Simulation summary

CuPt-ordered GaInAs2 by LDA → volume of the conventional unit cell (hexagonal axes, 12 atoms) 299.0 Å³
Fe2Sr2OSe2F2 (I4/mmm) by HSE06 → volume of the conventional unit cell 316.5 Å³, number of atoms in the cell 18, volume per atom 17.58 Å³
AlGa5P4Sb2 (Pmm2) by HSE06 → volume of the conventional unit cell (Z = 1) 275.9 Å³, volume per atom 22.99 Å³
Cu3Al4O8 (P21/c) by r2SCAN+U → volume of the conventional unit cell 293.4 Å³, number of atoms in the cell 30
Sr2B2S5 (P1) by r2SCAN+rVV10 → volume of the conventional unit cell 222.9 Å³, number of atoms in the cell 9
Cd3MnTe4 (Pmm2) by r2SCAN → volume of the conventional unit cell 274.8 Å³, number of formula units Z 1
Ga7AsSb6 (R3m) by PBEsol → volume of the conventional unit cell (hexagonal axes, Z = 3) 1163 Å³
WRaO4 (I41/amd) by r2SCAN → volume of the conventional unit cell 492.7 Å³, number of atoms in the cell 24
InBaSiH (R3m) by r2SCAN+rVV10 → volume of the conventional unit cell (hexagonal axes, 60 atoms) 1430 Å³
Pd2In3 (P-3m1) by SevenNet-l3i5 (machine-learned potential) → volume of the conventional unit cell 104.1 Å³, number of atoms in the cell 5
BiRbGeS4 (P21/c) by PBE → volume of the conventional unit cell 818.4 Å³, number of formula units Z 4
Zr8Ag32OSe31 (Cm) by HSEsol → volume of the conventional unit cell (Z = 2) 3613 Å³